First-principles data

## Mg3Ag2Cd3 [P-62m]
r2SCAN meta-GGA results
volume of the unit cell: 160.3 Å³
number of formula units Z: 1

## NiCu4 [I4/m]
HSE06 hybrid DFT results
volume of the unit cell (Z = 2): 116.0 Å³

## Na2Mn(SO4)2 [C2/c]
r2SCAN+U results
volume of the unit cell: 634.4 Å³
number of formula units Z: 4

## melilite-type Ca2Ga2GeO7
r2SCAN meta-GGA results
volume of the unit cell: 321.4 Å³
number of formula units Z: 2

## Ta3Cu [P4/mmm]
r2SCAN+rVV10 results
volume of the unit cell: 65.27 Å³
number of atoms in the cell: 4

## Ni4AgAl5 [P4/mmm]
DFT (PBEsol) results
volume of the unit cell (Z = 1): 125.5 Å³
volume per atom: 12.55 Å³

## Fe3Co2O5 [R-3m]
DFT (PBEsol) results
volume of the unit cell (hexagonal axes, 30 atoms): 281.8 Å³

## Na6InCl8 [Fm-3m]
r2SCAN meta-GGA results
volume of the unit cell (60 atoms): 1434 Å³

## LiB3O5 [C222_1]
r2SCAN meta-GGA results
volume of the unit cell: 251.6 Å³
number of atoms in the cell: 36

## LaPdBi [F-43m]
r2SCAN+D3 results
volume of the unit cell: 326.0 Å³
number of atoms in the cell: 12

## PaBeGa [P6_3/mmc]
r2SCAN meta-GGA results
volume of the unit cell: 108.2 Å³
number of atoms in the cell: 6

## GeSiO4 [I-4]
DFT (PBEsol) results
volume of the unit cell: 185.6 Å³
number of formula units Z: 2

## Sr12(O2)13 [P-1]
r2SCAN meta-GGA results
volume of the unit cell: 558.6 Å³
number of atoms in the cell: 38
volume per atom: 14.70 Å³

## AuZnAl [Fddd]
r2SCAN meta-GGA results
volume of the unit cell (48 atoms): 870.2 Å³
volume per atom: 18.13 Å³

## NaPS2 [R3m]
DFT (PBEsol) results
volume of the unit cell (hexagonal axes, Z = 3): 219.7 Å³
volume per atom: 18.31 Å³

## WMoN2 [P-6m2]
PET-OMat-S (machine-learned potential) results
volume of the unit cell: 162.0 Å³
number of formula units Z: 4